## UCo$_{3}$ [No. 166], +1.5% isotropic strain within the (0001) plane
HSE results
computed E$_{g}$: 0.00 eV

## PbNbO$_{3}$ [No. 221], lattice parameters set to BaNbO$_{3}$ values
LDA (VWN) results
density of states N(E) averaged over approximately E$_{F}$ ± 0.2 eV: 0.410 states/eV per atom

## Ta2W3Nb2 [R-3m]
PBEsol+DMFT results
long-time d-shell moment in the paramagnet (maximum over sites): 0.086 Bohr magnetons
largest instantaneous d-shell magnetic moment: 1.713 Bohr magnetons
m*/m$_{band}$: 1.027

## Y$_{2}$GeSi [No. 26]
r²SCAN results
unscreened free-electron (Drude) plasma energy: 3.63 eV
smallest eigenvalue of the unscreened plasma frequency tensor: 2.25 eV
ħω of the lowest plasmon: 14.94 eV
opaque-surface solar absorptance α$_{sol}$: 52 %
visible light transmittance of a 10 nm film: 30 %
hyperbolic bandwidth: 0.23 eV

## RbKTl$_{2}$Cu$_{4}$Te$_{4}$ [No. 12]
r²SCAN results
enthalpy of formation: -0.45 eV per atom

## Zn$_{2}$TeSe [No. 115], neutral tellurium vacancy, Te-rich limit
r2SCAN+rVV10 results
E$_{form}$: 3.24 eV

## monolayer WSi2N4 on graphite
r2SCAN+rVV10 results
unrelaxed W$_{sep}$: 0.365 J/m^2
equilibrium interlayer distance d$_{eq}$: 3.29 Å
contact work function: 4.31 eV
ΔE$_{vac}$ on adding the sheet: 0.145 eV

## Al$_{4}$S$_{2}$TeSe$_{3}$ [No. 1]
r²SCAN results
computed E$_{g}$: 2.77 eV

## Na$_{3}$Y$_{3}$PaS$_{8}$ [No. 166]
r²SCAN results
electron DOS mass m$_{de}$: 0.60 m0
N$_{c}$ at 300 K: 1.2e+19 per cm³
energy offset of the next same-spin conduction band: 0.06 eV
energy of the opposite-spin conduction band minimum above the CBM: 0.09 eV
hole density-of-states effective mass: 11 m0
effective DOS N$_{v}$ (T = 300 K): 8.9e+20 per cm³

## GaBNP [P3m1], -3.6% biaxial strain in the (0001) plane
optB88-vdW results
average electron effective mass: 0.25 m0

## SrIrPdAl$_{5}$ [No. 44]
r²SCAN results
optical dielectric constant (real part, 633 nm): -8.3
imaginary part of the dielectric constant at a wavelength of 633 nm: 12

## BaPt$_{2}$Zn$_{2}$ [No. 139]
HSE results
frequency of the lowest Γ-point optical mode (negative values denote imaginary frequencies): 64.10 1/cm